{"formula": "niobium(IV) oxide", "sg": "#88", "case": "electrons in the conduction band", "xc": "HSE06 + spin-orbit coupling", "peak thermoelectric power factor per relaxation time at room temperature for a thermopower magnitude of 100 μV/K or more [×10¹⁰ W/(m K² s)]": 13}
{"formula": "holmium oxysulfate", "sg": "#15", "case": "free holes", "xc": "r²SCAN + spin-orbit coupling", "max. power factor/τ (T = 300 K) [×10¹⁰ W/(m K² s)]": 40, "max. power factor/τ (T = 600 K) [×10¹⁰ W/(m K² s)]": 50, "max. power factor/τ (T = 900 K) [×10¹⁰ W/(m K² s)]": 48}
{"formula": "barium trimolybdate", "sg": "#14", "case": "electrons in the conduction band", "xc": "r²SCAN + spin-orbit coupling", "max. power factor/τ (T = 300 K) [×10¹⁰ W/(m K² s)]": 11, "max. power factor/τ (T = 600 K) [×10¹⁰ W/(m K² s)]": 18, "max. power factor/τ (T = 900 K) [×10¹⁰ W/(m K² s)]": 20}
{"formula": "NaAsS2", "sg": "#14", "case": "electrons in the conduction band", "xc": "HSE06 + spin-orbit coupling", "peak thermoelectric power factor per relaxation time at room temperature for a thermopower magnitude of 100 μV/K or more [×10¹⁰ W/(m K² s)]": 6.0}
{"formula": "In2TeO6", "sg": "P321", "case": "electrons", "xc": "HSE06 + spin-orbit coupling", "max. power factor/τ (T = 300 K) [×10¹⁰ W/(m K² s)]": 2.1, "max. power factor/τ (T = 600 K) [×10¹⁰ W/(m K² s)]": 5.7, "max. power factor/τ (T = 900 K) [×10¹⁰ W/(m K² s)]": 10}
{"formula": "Ag3PS4", "sg": "P-43n", "case": "holes", "xc": "r²SCAN + spin-orbit coupling", "remark": "The undoped crystal's own electrons and holes change the coefficient by 10 μV/K or more up to 10¹⁸ per cm³ at 900 K, and the second set's often at heavier doping and lower temperature too. Those values hang on the gap, and on giving electrons and holes the same relaxation time. r2SCAN usually makes a gap too narrow. HSE06 gives these bands a gap of 1.86 eV", "max. power factor/τ (T = 300 K) [×10¹⁰ W/(m K² s)]": 22, "max. power factor/τ (T = 600 K) [×10¹⁰ W/(m K² s)]": 50, "max. power factor/τ (T = 900 K) [×10¹⁰ W/(m K² s)]": 65}
{"formula": "barite-type caesium perchlorate", "case": "free holes", "xc": "r²SCAN + spin-orbit coupling", "remark": "The holes are so heavy that they may hop rather than move in bands, which the calculation assumes", "max. power factor/τ (T = 300 K) [×10¹⁰ W/(m K² s)]": 3.8, "max. power factor/τ (T = 600 K) [×10¹⁰ W/(m K² s)]": 3.5, "max. power factor/τ (T = 900 K) [×10¹⁰ W/(m K² s)]": 2.9}
{"formula": "Sr2YAlS5", "sg": "#36", "case": "electrons in the conduction band", "xc": "HSE06 + spin-orbit coupling", "max. power factor/τ (T = 300 K) [×10¹⁰ W/(m K² s)]": 3.8, "max. power factor/τ (T = 600 K) [×10¹⁰ W/(m K² s)]": 11, "max. power factor/τ (T = 900 K) [×10¹⁰ W/(m K² s)]": 18}
{"formula": "lanthanum copper oxytelluride", "sg": "#129", "case": "electrons in the conduction band", "xc": "r²SCAN + spin-orbit coupling", "peak thermoelectric power factor per relaxation time at room temperature for a thermopower magnitude of 100 μV/K or more [×10¹⁰ W/(m K² s)]": 3.9}
{"formula": "Al6Ge5", "sg": "#167", "case": "electrons in the conduction band", "xc": "r²SCAN + spin-orbit coupling", "remark": "The undoped crystal's own electrons and holes change the coefficient by 10 μV/K or more up to 10¹⁸ per cm³ at 600 K and up to 10¹⁹ at 900 K, and the second set's often at heavier doping and lower temperature too. Those values hang on the gap, and on giving electrons and holes the same relaxation time. r2SCAN usually makes a gap too narrow. HSE06 gives these bands a gap of 0.78 eV", "max. power factor/τ (T = 300 K) [×10¹⁰ W/(m K² s)]": 33, "max. power factor/τ (T = 600 K) [×10¹⁰ W/(m K² s)]": 78, "max. power factor/τ (T = 900 K) [×10¹⁰ W/(m K² s)]": 110}
{"formula": "CuGaTeSe", "sg": "I212121", "case": "electrons", "xc": "r²SCAN + spin-orbit coupling", "remark": "The undoped crystal's own electrons and holes change the coefficient by 10 μV/K or more up to 10¹⁸ per cm³ at 900 K, and the second set's often at heavier doping and lower temperature too. Those values hang on the gap, and on giving electrons and holes the same relaxation time. r2SCAN usually makes a gap too narrow. HSE06 gives these bands a gap of 1.09 eV", "peak thermoelectric power factor per relaxation time at room temperature for a thermopower magnitude of 100 μV/K or more [×10¹⁰ W/(m K² s)]": 1.0, "peak thermoelectric power factor per relaxation time at 600 K for a thermopower magnitude of 100 μV/K or more [×10¹⁰ W/(m K² s)]": 10}
{"formula": "Sr3Al3Ge2SbO14", "sg": "#150", "case": "electrons in the conduction band", "xc": "HSE06 + spin-orbit coupling", "max. power factor/τ (T = 300 K) [×10¹⁰ W/(m K² s)]": 2.7, "max. power factor/τ (T = 600 K) [×10¹⁰ W/(m K² s)]": 7.4, "max. power factor/τ (T = 900 K) [×10¹⁰ W/(m K² s)]": 13}